Q: What does r²SCAN give for In substituting for Ge or Si at the SiO2/Si0.75Ge0.25(001) interface (1.66 × 10¹⁴ atoms per square centimeter) (remark: includes band bending; an idealized interface; this method failed its lab check)?
A: The dopant-induced potential step at the SiO2/Si0.75Ge0.25 interface (positive when SiO2 bands rise relative to Si0.75Ge0.25) is 0.22 eV.